Calculated properties

SiH4 (space group C2/c) | MACE-MPA-0+D3(BJ) (machine-learned potential) | volume of the conventional unit cell 228.9 Å³ | number of formula units Z 4
TaZrB4 (space group P6/mmm) | LAK | unit cell volume 58.99 Å³ | number of formula units Z 1 | volume per atom 9.832 Å³
K2(NO3)(N3) (space group Pmc2_1) | r2SCAN+rVV10 | conventional cell volume (Z = 2) 265.9 Å³
Rb2LiIrBr6 (space group P-3m1) | r²SCAN | conventional cell volume 305.1 Å³ | number of atoms in the cell 10
NiPSe (space group Pmn2_1) | r2SCAN+rVV10 | unit cell volume 94.12 Å³ | number of atoms in the cell 6 | volume per atom 15.69 Å³
RbNbTe2 (space group P-6m2) | r²SCAN | unit cell volume (Z = 1) 118.8 Å³
AuCu3-type ScPd3 | r²SCAN | unit-cell volume (Z = 1) 62.73 Å³
CuMo3 (space group R-3m) | SevenNet-0 (machine-learned potential) | cell volume (hexagonal axes, Z = 3) 179.4 Å³
Ga6AlN2As5 (space group Cm) | GFN1-xTB (tight binding) | unit cell volume (28 atoms) 559.8 Å³
L12 Ni3Fe | PW91 | unit cell volume (4 atoms) 44.56 Å³
Mg2ZnBN3 (space group P6_3/mmc) | r2SCAN+rVV10 | cell volume (Z = 2) 168.1 Å³
AgWP2Se6 (space group C2) | rev-vdW-DF2 | conventional cell volume 481.5 Å³ | number of formula units Z 2